First-principles data

Crystal, Space group, Method, Result
magnesium zirconate, "Pnma, no. 62", PBEsol, unit cell volume (20 atoms) 227.5 Å³
AgBS2, "I-42d, no. 122", r2SCAN, unit-cell volume 257.7 Å³; number of atoms in the cell 16
InPtTiLi, "F-43m, no. 216", LDA, volume of the unit cell (16 atoms) 241.2 Å³; volume per atom 15.07 Å³
Al4Co3Pt, "Im-3m, no. 229", PBEsol, unit cell volume (Z = 2) 194.5 Å³
PdFe4LiO8, "C2/m, no. 12", r2SCAN+U, cell volume (28 atoms) 296.2 Å³
Ga2AlN3, R3, r2SCAN, conventional cell volume (hexagonal axes) 397.8 Å³; number of atoms in the cell 36
ScAl3N4, Pm-3m, PET-MAD-S 1.6 (machine-learned potential), unit cell volume 73.13 Å³; number of formula units Z 1; volume per atom 9.141 Å³
ReNbSi4, "Cmmm, no. 65", r2SCAN, unit-cell volume 163.3 Å³; number of atoms in the cell 12; volume per atom 13.61 Å³
MoNb, "Cmmm, no. 65", PBE, cell volume 67.15 Å³; number of formula units Z 2
Ga2InNaS4, "I4/m, no. 87", PBEsol, unit cell volume 369.3 Å³; number of formula units Z 2
beta-magnesium arsenide, -, r2SCAN, cell volume V 105.9 Å³; number of atoms in the cell 5; volume per atom 21.18 Å³
fluorite-type nickel disilicide, -, rSCAN, cell volume V (12 atoms) 156.2 Å³; volume per atom 13.02 Å³